DFT results

1. YCu4 (I4/mmm): r2SCAN+D3(BJ)-ATM cell volume V 150.1 Å³, number of formula units Z 2
2. Al4Ru2Ti3Sc3 (I4/mmm, #139): HISS unit cell volume (Z = 2) 394.5 Å³
3. wurtzite indium(III) phosphide (P6_3mc, #186): GFN1-xTB (tight binding) unit cell volume 106.8 Å³, number of formula units Z 2, volume per atom 26.71 Å³
4. GaAlNb2Zr2 (Cmcm, #63): mBEEF volume of the conventional unit cell (24 atoms) 453.2 Å³, volume per atom 18.89 Å³
5. Al4Rh3 (Cm, #8): GGA-PBEsol conventional cell volume 206.1 Å³, number of formula units Z 2
6. ScLiRb2F6 (Fm-3m, #225): r²SCAN unit cell volume 571.0 Å³, number of formula units Z 4, volume per atom 14.28 Å³
7. Ir2NiMn (P4/mmm, #123): r²SCAN cell volume V (4 atoms) 51.80 Å³
8. Ni7CoSi2 (I4/mmm, #139): r²SCAN (remark: not the ground state) unit-cell volume 230.8 Å³, number of formula units Z 2
9. CoNi2Cu4 (I4/mmm): r²SCAN unit-cell volume (14 atoms) 154.7 Å³
10. La2GeSi3 (Pmm2, #25): r²SCAN cell volume V 134.3 Å³, number of formula units Z 1, volume per atom 22.38 Å³
11. Pb2Cd2Rb3Cs (Pm, #6): r²SCAN conventional cell volume 354.4 Å³, number of formula units Z 1, volume per atom 44.30 Å³
12. Cs4GeP4Se12 (Pca2_1, #29): rVV10 cell volume 2685 Å³, number of formula units Z 4
13. AlHf3C2 MAX phase: r²SCAN conventional cell volume 182.9 Å³, number of formula units Z 2
14. La2Sb (I4/mmm, #139): r²SCAN unit-cell volume (12 atoms) 396.4 Å³
15. Ga2Pb (Fd-3m): LDA unit cell volume 511.8 Å³, number of atoms in the cell 24
16. Co2Rh (Immm, #71): GGA-PBEsol unit cell volume 70.37 Å³, number of formula units Z 2
17. SnTiSSe3 (P3m1): PBE+D3(BJ) unit cell volume 134.3 Å³, number of atoms in the cell 6
18. GaCdSbS (Pca2_1, #29): r2SCANh unit cell volume (Z = 4) 428.6 Å³, volume per atom 26.79 Å³
19. Sn2Si3 (Cm, #8): LDA unit cell volume (20 atoms) 501.2 Å³, volume per atom 25.06 Å³
20. SnTlCsCl5Br (Imm2, #44): LDA cell volume V 484.3 Å³, number of formula units Z 2
21. In2V3TiGe2 (P3m1, #156): HSE06 cell volume (8 atoms) 140.2 Å³
22. K2ZrO4 (Cmcm, #63): r²SCAN volume of the unit cell 926.2 Å³, number of atoms in the cell 56, volume per atom 16.54 Å³
23. Heusler YCu2In (Fm-3m): GGA-PBEsol cell volume 279.7 Å³, number of formula units Z 4, volume per atom 17.48 Å³
24. GaCuSi (F-43m, #216): PET-OMat-S (machine-learned potential) volume of the unit cell (Z = 4) 194.4 Å³